Ag1 Ca1 Pd1 Sn2 [C2] by optB88-vdW (remark: doubtful: it includes the strain energy of another functional's geometry) => total energy with respect to the I-4m2-ordered phase -32.03 meV atom⁻¹
Ga1 Ni1 O4 Sc1 [Imma] by r2SCAN+U shifted to the HSE06 gap => n(0) 1.97, ε_∞ 3.88, real part of the complex refractive index at 589 nm 2.01, birefringence in the long-wavelength limit 0.033, double refraction for 589 nm light 0.035, Abbe number (ν_d) 36
Ca1 Pb4 Se5 [I4/m] by r²SCAN => formation energy per atom -1.00 eV atom⁻¹
Ge1 Ir1 La1 Si1 [Cmcm] by r²SCAN => Ge 4s orbital occupancy per atom 1.4, band center ε_4s − E_F of occupied Ge states -8.80 eV, Ge 4p orbital occupancy per atom 2.8, band center ε_4p − E_F of occupied Ge states -3.03 eV, Si 3p orbital occupancy per atom 2.7, band center ε_3p − E_F of occupied Si states -3.75 eV
Cd1 S3 Te1 Zn3 [P3m1], at 0.5 GPa by MACE-MPA-0 (machine-learned potential) => wavenumber of the lowest-lying optical phonon at the Brillouin zone centre (negative if imaginary) 33.02 cm^-1
Cu2ZrIn [Fm-3m] by r2SCAN with the coupling to phonons => linear specific heat coefficient at the r2SCAN level 4.00 mJ/(mol K²)
MnPS3 [P-31m] by PBEsol+U => ε_∞ 5.83, ionic permittivity 3.33, refr. index 2.41, birefringence 0.616, reflectivity below the band gap 0.172, high-frequency polarizability α_∞ 15.8 Å³ per formula unit
Ag1 Ca1 Pd1 Sr1 [Amm2] by r²SCAN => shear modulus μ 18.7 GPa, elastic modulus (E) 48.6 GPa, ν 0.30, density 5.24 g/cc, bulk modulus B 40.4 GPa, universal anisotropy factor A_U 0.40
sulfur occupying the phosphorus site at the boundary between the In0.5Al0.5P layer and the underlying In0.5Ga0.5P(001), 1.55×10¹⁴ per cm² by r²SCAN => E(solute at interface) − E(solute in bulk In0.5Ga0.5P) 0.01 eV, E(solute at interface) − E(solute in bulk In0.5Al0.5P) 0.00 eV, partitioning energy (bulk In0.5Al0.5P minus bulk In0.5Ga0.5P) 0.01 eV
Gd3MoO7 [Pnma] by r2SCAN+U => 11 component of the elastic stiffness tensor in Voigt notation 252 GPa, 12 component of the elastic stiffness tensor in Voigt notation 123 GPa, 13 component of the elastic stiffness tensor in Voigt notation 68.1 GPa, 22 component of the elastic stiffness tensor in Voigt notation 288 GPa, 23 component of the elastic stiffness tensor in Voigt notation 103 GPa, 33 component of the elastic stiffness tensor in Voigt notation 176 GPa
Mg1 N1 Zr3 [Pm-3m] by r²SCAN => avg. Bader vol. (Mg) 6.7 Å³, avg. Bader vol. (Zr) 23.9 Å³, avg. Bader vol. (N) 13.9 Å³
Ca4(CN2)N2 [Pnma], Na on Ca's site, site 4c at 0.38 0.25 0.88, in the growth that favours it most by r2SCAN with HSE06 band edges (remark: further charges may be stable) => charge-state +2 formation energy (E_F at the VB maximum) 0.40 eV, charge-state +1 formation energy (E_F at the VB maximum) 1.75 eV, charge-state 0 formation energy (E_F at the VB maximum) 1.44 eV, charge-state -1 formation energy (E_F at the VB maximum) 2.27 eV